Simulation summary

With r2SCAN, we obtain for Mg3HfTi5O3N6 (I4mm) a cell volume V of 352.1 Å³ and a number of atoms in the cell of 36.
Calculations on Ge₄NiPd₂Pt (Pm, monoclinic) with PBE yield a conventional cell volume (8 atoms) of 129.5 Å³ and a volume per atom of 16.19 Å³.
With r2SCAN, we obtain for O₆RuTiY (P2₁/m, monoclinic) a unit cell volume of 227.3 Å³, a number of formula units Z of 2 and a volume per atom of 12.63 Å³.
Calculations on C₂SiZr (P6₃mc, hexagonal) with PET-OMat-S (machine-learned potential) yield a unit cell volume (Z = 2) of 108.5 Å³.
With r2SCAN, we obtain for ClCsO₃U (P2₁/m, monoclinic) a unit cell volume of 277.7 Å³ and a number of formula units Z of 2.
Calculations on Fe₇H₄O₂₄P₆ (P1̄, triclinic) with r²SCAN+U yield a unit-cell volume (Z = 1) of 437.5 Å³.
With r2SCAN, we obtain for O₆S₂SrZn (P2₁/c, monoclinic) a cell volume of 625.6 Å³ and a number of formula units Z of 4.
With HSE06, we obtain for CdMgS₂ (Pmc2₁, orthorhombic) a unit-cell volume (8 atoms) of 192.2 Å³.
Calculations on N₃Ti (P4/nmm, tetragonal) with r2SCAN yield a unit cell volume of 99.28 Å³ and a number of formula units Z of 2.
With r²SCAN+rVV10, we obtain for BrGeH₂Si₄ (C2/m, monoclinic) a unit-cell volume (32 atoms) of 644.2 Å³.
Calculations on La₃Sn₂Zn₄ (C2/m, monoclinic) with r2SCAN yield a cell volume of 457.4 Å³, a number of formula units Z of 2 and a volume per atom of 25.41 Å³.
With HSE06, we obtain for NaAgSe (P63/mmc) a cell volume V of 136.6 Å³ and a number of formula units Z of 2.
With r2SCAN, we obtain for Ag₃Al₄CuO₈ (R3̄m, rhombohedral) a cell volume (hexagonal axes) of 515.0 Å³ and a number of atoms in the cell of 48.
Calculations on BaNbReO7 (P21) with r2SCAN yield a conventional cell volume of 322.2 Å³ and a number of formula units Z of 2.
With r2SCAN, we obtain for NiAs-type IrSn (P6₃/mmc, hexagonal) a cell volume V of 77.64 Å³, a number of formula units Z of 2 and a volume per atom of 19.41 Å³.
With HSE12, we obtain for Pd₄Si₄Ti₃ (Immm, orthorhombic) a unit cell volume of 324.9 Å³ and a number of atoms in the cell of 22.
Calculations on Cl₅Cs₂Zn (P4/mmm, tetragonal) with r2SCAN yield a unit-cell volume of 259.1 Å³ and a number of formula units Z of 1.
With r²SCAN+rVV10, we obtain for Cs₃La₂S₆Sm (C2/m, monoclinic) a unit cell volume (24 atoms) of 756.0 Å³.
Calculations on Hf₃NNb (Pm3̄m, cubic) with r2SCAN yield a cell volume (5 atoms) of 87.85 Å³.
With r2SCAN, we obtain for BaPPd (P2₁3, cubic) a unit cell volume (12 atoms) of 287.3 Å³.
Calculations on MoMn2As2 (Cm) with r²SCAN+rVV10 yield a unit cell volume (20 atoms) of 324.6 Å³ and a volume per atom of 16.23 Å³.
With PET-OMat-S (machine-learned potential), we obtain for Co₂GeMn₂Si (Pmn2₁, orthorhombic) a unit-cell volume of 149.5 Å³ and a number of formula units Z of 2.
Calculations on Cl₅Hg₇InS₆ (P1̄, triclinic) with B3LYP (remark: it relaxed far from the starting structure) yield a volume of the conventional unit cell of 1134 Å³ and a number of formula units Z of 2.
With HSEsol, we obtain for RuIr2Cu (P4/mmm) a volume of the conventional unit cell of 52.08 Å³ and a number of atoms in the cell of 4.